| Formula | Space group | Method | Result |
|---|---|---|---|
| InSbTe2 | P21/m | r²SCAN+rVV10 | computed E_g (monolayer) 0.00 eV |
| rhombohedral Au4W | R-3m, No. 166 | r²SCAN | lowest zone-center optical phonon frequency (negative if imaginary) 27.86 1/cm |